Eu2Mo4O15 (P-1), 151Eu Mössbauer spectrum
functional: r2SCAN
average Mössbauer isomer shift (IS) referenced to EuF3: 1.3 mm/s

K9Eu3Si12O32F2 (P-1), 151Eu Mössbauer spectrum
functional: r2SCAN
average Mössbauer isomer shift (IS) referenced to EuF3: 2.2 mm/s